The (100) surface of rock-salt ZrC (Fm-3m) (ending in ZrC over ZrC) was studied in r2SCAN, where its average surface stress (fxx + fyy)/2 (positive in tension) equals 2.9 N/m.

orthorhombic barium oxide Ba3O (021) (Cmme) (Ba-terminated, with Ba and Ba beneath) was studied in r2SCAN+rVV10, where its average surface stress (fxx + fyy)/2 (positive in tension) equals 0.3 N/m.

Within r2SCAN+rVV10, cubic lanthanum antimonide La4Sb3 (100) (I-43d) (terminated by a half-occupied layer of Sb, with 2 La beneath) is found to have an average surface stress (fxx + fyy)/2 (positive in tension) of 0.6 N/m.

Within r2SCAN, the (010) surface of LaGe (Cmcm) (ending in La over 2 Ge) is found to have an average surface stress (fxx + fyy)/2 (positive in tension) of 0.1 N/m.

The (11-20) surface of Ba3LaIrO6 (R-3c) (ending in 2 Ba over 2 O) was studied in r2SCAN, where its average surface stress (fxx + fyy)/2 (positive in tension) equals 0.9 N/m.

Within r2SCAN, the (10-10) surface of BaTiO3 (P63/mmc) (ending in half a plane of Ba2O2 over 2 O) is found to have an average surface stress (fxx + fyy)/2 (positive in tension) of -0.5 N/m.

The (101) surface of Pt3Al (I4/mcm) (ending in Pt over PtAl) was studied in r2SCAN, where its average surface stress (fxx + fyy)/2 (positive in tension) equals 2.9 N/m.

rhombohedral lithium barium magnesium silicide Li2BaMg2Si2 (10-11) (R-3m) (Li-terminated, with Si beneath) was studied in r2SCAN, where its average surface stress (fxx + fyy)/2 (positive in tension) equals 0.8 N/m.

The (100) surface of BiMgO(AsO4) (P-1) (ending in BiO over O) was studied in r2SCAN, where its average surface stress (fxx + fyy)/2 (positive in tension) equals 0.3 N/m.

Within r2SCAN, orthorhombic molybdenum platinum silicide MoPt3Si4 (101) (Pnma) (terminated by Pt (out of Pt2Si), with PtSi (out of Pt2Si) and Pt2Si2 beneath) is found to have an average surface stress (fxx + fyy)/2 (positive in tension) of 1.5 N/m.

hexagonal zirconium tin selenide Zr5Sn3Se (11-22) (P63/mcm) (Sn-terminated, with 2 Zr beneath) was studied in r2SCAN, where its average surface stress (fxx + fyy)/2 (positive in tension) equals 1.7 N/m.

tetragonal BaZnSbF (102) (P4/nmm) (ZnF-terminated, with Sb beneath) was studied in r2SCAN, where its average surface stress (fxx + fyy)/2 (positive in tension) equals 0.7 N/m.